First-principles data

Within r2SCAN, Reuss's bound at 300 K, orthorhombic BeGaBO4 (No. 24) is found to have a r2SCAN Reuss-averaged bulk modulus at room temperature of 197.7 GPa.